Calculated properties

Compound; Symmetry; Functional; Result
YPd7Au4; P-1; r²SCAN; "per-atom electron population of the occupied Y(4d) states 1.9; occupied Y 4d band center relative to the Fermi level -3.23 eV; per-atom electron population of the occupied Pd(4d) states 9.4; occupied Pd 4d band center relative to the Fermi level -2.34 eV; per-atom electron population of the occupied Au(5d) states 9.7; occupied Au 5d band center relative to the Fermi level -4.21 eV"
Ni4TiZr2Sb4; #6; r²SCAN; "per-atom electron population of the occupied Zr(4d) states 3.2; occupied Zr 4d band center relative to the Fermi level -2.60 eV; per-atom electron population of the occupied Ti(3d) states 3.0; occupied Ti 3d band center relative to the Fermi level -1.93 eV; per-atom electron population of the occupied Ni(3d) states 8.9; occupied Ni 3d band center relative to the Fermi level -2.17 eV"
InMnTbBr6; #163; r2SCAN+U+rVV10; "per-atom electron population of the occupied Br(4p) states 5.4; centroid of the occupied Br 4p PDOS (E_VBM = 0) -2.65 eV"
InY2Ge2; #65; r²SCAN; "per-atom electron population of the occupied Y(4d) states 2.1; occupied Y 4d band center relative to the Fermi level -2.47 eV; per-atom electron population of the occupied In(5s) states 1.2; occupied In 5s band center relative to the Fermi level -5.47 eV; per-atom electron population of the occupied In(5p) states 2.1; occupied In 5p band center relative to the Fermi level -2.63 eV"
Zr2Co6C; Fm-3m; r²SCAN; "per-atom electron population of the occupied Zr(4d) states 3.2; occupied Zr 4d band center relative to the Fermi level -3.13 eV; per-atom electron population of the occupied Co(3d) states 7.9; occupied Co 3d band center relative to the Fermi level -2.13 eV; per-atom electron population of the occupied C(2p) states 3.4; occupied C 2p band center relative to the Fermi level -6.12 eV"
ZrKSe2F; #11; r2SCAN+rVV10; "per-atom electron population of the occupied K(3p) states 6.0; centroid of the occupied K 3p PDOS (E_VBM = 0) -12.88 eV; per-atom electron population of the occupied Zr(4d) states 2.3; centroid of the occupied Zr 4d PDOS (E_VBM = 0) -2.97 eV; per-atom electron population of the occupied Se(4p) states 4.7; centroid of the occupied Se 4p PDOS (E_VBM = 0) -1.76 eV"
CoNb2Ge; #11; r²SCAN; "per-atom electron population of the occupied Nb(4d) states 4.3; occupied Nb 4d band center relative to the Fermi level -2.37 eV; per-atom electron population of the occupied Co(3d) states 7.7; occupied Co 3d band center relative to the Fermi level -2.55 eV; per-atom electron population of the occupied Ge(4s) states 1.3; occupied Ge 4s band center relative to the Fermi level -9.59 eV"
AgIrY2C; #123; r²SCAN; "per-atom electron population of the occupied Y(4d) states 2.1; occupied Y 4d band center relative to the Fermi level -2.65 eV; per-atom electron population of the occupied Ir(5d) states 7.5; occupied Ir 5d band center relative to the Fermi level -3.34 eV; per-atom electron population of the occupied Ag(4d) states 9.8; occupied Ag 4d band center relative to the Fermi level -5.14 eV"